We ran r²SCAN on NaTlTeF₆ (#163) and found that its distance between the nearest tellurium and fluorine atoms is 2.08 Å, its distance between the nearest sodium and fluorine atoms is 2.31 Å and its distance between the nearest thallium and fluorine atoms is 2.81 Å. We ran r²SCAN+rVV10 on SnGe3Te4 (Pmmm) and found that its distance between the nearest germanium and tellurium atoms is 2.95 Å and its distance between the nearest tin and tellurium atoms is 3.02 Å. When Sr2HgF6 (Immm) is calculated with r²SCAN, the distance between the nearest mercury and fluorine atoms is 2.42 Å and the distance between the nearest strontium and fluorine atoms is 2.49 Å. We ran r²SCAN on TiRhPdZn (#216) and found that its distance between the nearest rhodium and zinc atoms is 2.65 Å, its distance between the nearest titanium and palladium atoms is 2.65 Å and its distance between the nearest titanium and rhodium atoms is 2.65 Å. When CaY₃Pt₂ (#26) is calculated with r²SCAN, the distance between the nearest yttrium and platinum atoms is 2.85 Å and the distance between the nearest calcium and platinum atoms is 2.94 Å. When Rb4B9Se9 (P-1) is calculated with r²SCAN, the smallest boron–boron separation d_min is 1.76 Å, the distance between the nearest boron and selenium atoms is 1.90 Å and the distance between the nearest rubidium and selenium atoms is 3.45 Å. When Sc₃AgAl₂ (#123) is calculated with r²SCAN, the distance between the nearest scandium and aluminum atoms is 2.93 Å and the distance between the nearest scandium and silver atoms is 2.95 Å. When Sc₃Cu₂In₄ (#12) is calculated with r²SCAN, the distance between the nearest copper and indium atoms is 2.58 Å, the distance between the nearest scandium and copper atoms is 3.02 Å and the distance between the nearest scandium and indium atoms is 3.02 Å.